## Mg2Sb2O7 (C2/m)
DFT (r2SCAN) results
average nearest-neighbor distance at the 4-coordinate Sb site: 1.890 Å